Computed values

Compound	Symmetry	System	Theory	Remark	Formation energy for E_F in the middle of the band gap [eV]
chalcopyrite BeGeP2	-	vacant P site (Va_P), in the growth environment that most promotes this defect	r²SCAN with HSE06 band edges	-	2.14
orthorhombic ordered W0.5Mo0.5Se2	Cmm2, #35	native Mo interstitial (Mo_i), in the growth environment that most promotes this defect	r²SCAN+rVV10 with HSE06 band edges	-	4.60
monoclinic Al1 Ca3 N3	P21/c, #14	Fe-for-Al substitution (Fe_Al), in the growth environment that most promotes this defect	r²SCAN with HSE06 band edges	further charges may be stable	0.89
CaSc2S4	Pnma	F on S's site, site 4c at 0.47 0.25 0.28, in the growth that favours it most	r²SCAN with HSE06 band edges	-	0.08
Ruddlesden–Popper Nd2Ti2O5S2	-	S antisite on the O site (S_O), 2a (0, 0, 0), allowed μ_i giving the lowest defect ΔH_f	r²SCAN with HSE06 band edges	further charges may be stable	1.35
La(CN2)Cl	P21/m	interstitial N, in equilibrium with the phases into which the crystal would decompose	r²SCAN with HSE06 band edges	further charges may be stable	4.59
monoclinic GaTe	-	Sb-for-Te substitution (Sb_Te), Wyckoff 4i, x = 0.34, y = 0, z = 0.32, growth conditions giving the defect its lowest formation energy	r²SCAN+rVV10 with HSE06 band edges	-	0.18
rock-salt BaTe	Fm-3m, #225	I-for-Te substitution (I_Te), in the growth environment that most promotes this defect	r²SCAN+rVV10 with HSE06 band edges	-	-0.99